- tetragonal HfTiNbMn3 [I4/mmm, tetragonal]: BEEF-vdW (remark: another spin order may be lower) net moment per formula unit 1.08 μB
- Ni2AuZn [P4/mmm]: HISS (remark: doubtful: the cell isn't fully relaxed) magnetic moment 2.0 μB/formula unit
- rhombohedral Li2MoBr6 [R-3, rhombohedral]: r2SCAN+U+rVV10 net moment 2.00 μB/formula unit
- rhombohedral RbNiAsO4 [R-3, rhombohedral]: r2SCAN+U magnetic moment 0.00 μB per formula unit
- cubic MnRuRhZn [F-43m, cubic]: DFT-r2SCAN net magnetic moment per formula unit 0.00 μB
- orthorhombic MnFeB3 [Cmcm, orthorhombic]: r2SCAN+rVV10 (remark: other calculations of this phase find no net moment) total spin moment per formula unit 4.02 μB
- NaPbF3 [R3c]: r2SCAN+rVV10 magnetic moment 0.00 μB per formula unit
- tetragonal Ag8Cd4SnSi3S16 [I-4m2, tetragonal]: r2SCANh magnetic moment per formula unit 0.00 μB
- tetragonal TiMnPt2 [I4/mmm, tetragonal]: DFT-HSE06 (remark: other calculations of this phase find no net moment) total magnetic moment 4.64 μB per formula unit
- Co4Pt3Ni [Immm]: DFT-PBEsol net moment per formula unit 8.97 μB
- tetragonal La3FeAl2O9 [P4/mmm, tetragonal]: DFT (LDA) (remark: another spin order may be lower) magnetic moment per formula unit 2.25 μB
- rhombohedral Li2Cr2Si2O11 [R3, rhombohedral]: DFT-r2SCAN total magnetic moment per formula unit 0.00 μB
- cubic Ni2Cu2Zn3Ge [Pn-3m, cubic]: DFT-HSE06 total spin moment 0.00 μB per formula unit
- rhombohedral Ba2Pt [R-3m, rhombohedral]: DFT-r2SCAN net magnetic moment per formula unit 0.00 μB
- HP-Bi2O3 [P31c]: DFT-r2SCAN total magnetic moment 0.00 μB/formula unit
- rhombohedral CsMo6Te7 [R-3, rhombohedral]: r2SCAN+rVV10 net moment per formula unit 0.00 μB
- LaRu2FeO6 [R3]: OFR2 (remark: another spin order may be lower) net magnetic moment 5.31 μB per formula unit
- trigonal Nb3Te4Se2 [P3m1, trigonal]: r2SCAN+rVV10 total magnetic moment 0.00 μB/formula unit
- tetragonal ThGeSe [I4/mmm, tetragonal]: r2SCAN+rVV10 magnetic moment 0.00 μB/formula unit
- 1T-GeS2: r2SCAN+rVV10 magnetic moment 0.00 μB per formula unit
- rhombohedral Y2ScNi9 [R-3m, rhombohedral]: BEEF-vdW total spin moment 0.55 μB/formula unit
- triclinic Ti7Ta8VC16 [P-1, triclinic]: DFT-r2SCAN (remark: the magnetic order is undecided) total magnetic moment 0.00 μB per formula unit
- triclinic TiTcO4 [P1, triclinic]: r2SCAN+U net moment 0.00 μB per formula unit
- tetragonal Tl2FeBrF4 [P4/mmm, tetragonal]: DFT-r2SCAN magnetic moment per formula unit 0.00 μB
- tetragonal V5Ni2Rh [P-4m2, tetragonal]: DFT-r2SCAN magnetic moment 3.09 μB per formula unit
- rhombohedral Hf8B2As2Te5 [R-3m, rhombohedral]: r2SCAN+rVV10 total magnetic moment 0.00 μB per formula unit
- trigonal RbNaRuF6 [P312, trigonal]: DFT-r2SCAN (remark: another spin order may be lower) magnetic moment per formula unit 2.00 μB
- orthorhombic Gd3FeO6 [Cmc2_1, orthorhombic]: r2SCAN+U (remark: the magnetic order is undecided) magnetic moment 9.0 μB/formula unit
- trigonal Ta2NbB4S2 [P3m1, trigonal]: r2SCAN+rVV10 magnetic moment 0.00 μB per formula unit
- orthorhombic ErTa2N4 [Cmcm, orthorhombic]: DFT-r2SCAN (remark: 4f moments left out) net moment per formula unit 0.00 μB
- monoclinic Cr16CoNi [C2/m, monoclinic]: DFT-PBEsol (remark: another spin order may be lower) total spin moment per formula unit 2.43 μB
- cubic Ba2ScReO6 [Fm-3m, cubic]: DFT-r2SCAN net moment 0.00 μB per formula unit